Na3Ni2CoO6 [C2/m]; r2SCAN+U; shortest Co–O distance 1.89 Å; shortest Ni–O distance 2.00 Å; shortest Na–O distance 2.29 Å
Co3Pt2Ni [P3m1]; DFT-LDA; density of states within about 0.2 eV of the Fermi energy 1.079 states/eV per atom; electron spin polarization in an energy window around EF -65.36 %; largest local spin magnetic moment μ_spin 1.844 μB
Mg3Zr2 [R-3m], +3% (0001) biaxial strain, out-of-plane dimension fixed; PET-MAD-S 1.6 (machine-learned potential) (remark: without LO-TO splitting); highest Γ-point phonon frequency 230 1/cm
Li3MnH7 [Cm]; r²SCAN; average volume per atom 7.2 Å³/atom
B–N–H glass (45 at.% B, 29 at.% N and 26 at.% H, 2.031 g/cm3); r2SCAN+rVV10 (remark: a learned potential made the glass); cell pressure 3.0 GPa
LiTaO3, Na_i migration, rhombohedral, 1+ charge state; HSE (remark: this method missed its lab check); activation energy for 3D migration 2.29 eV
Yb3ScO6 [R-3]; r²SCAN; depth of the other spin channel's band edge below the valence band maximum 0.54 eV; energy of the other spin channel's band edge above the conduction band minimum 3.54 eV
MoIr2Zn2 [Cmmm]; r²SCAN; energy width ΔE of the hyperbolic window 0.00 eV; average interband dielectric loss factor ε″ over the 800–2500 nm band 36